DFT results

At the r2SCAN+rVV10 level, Y6CTe2 (P21/c) shows an average Bader charge of Y of 1.03 e, an average Bader charge of C of -2.42 e and an average Bader charge of Te of -1.89 e.
At the r2SCAN meta-GGA level, LaYIn$_2$ (Pmmm) shows an average Bader charge of La of 1.12 e, an average Bader charge of Y of 1.43 e and an average Bader charge of In of -1.27 e.
At the r2SCAN meta-GGA level, Pd$_5$Pt$_2$Cu (I4/mmm) shows an average Bader charge of Pd of 0.00 e, an average Bader charge of Pt of -0.14 e and an average Bader charge of Cu of 0.31 e.
At the r2SCAN+rVV10 level, C$_{18}$H$_{24}$CuN$_6$O$_6$ (P$\bar{1}$) shows an average Bader charge of N of -1.33 e, an average Bader charge of H of 0.23 e, an average Bader charge of Cu of 1.08 e, an average Bader charge of C of 0.49 e and an average Bader charge of O of -1.27 e.